Simulation summary

At the r²SCAN, with HSE06's ε∞ level, TiGeWO6 (Cmmm) shows a wavenumber of the highest vibrational mode at the Brillouin zone center with TO–LO splitting of 903 cm-1.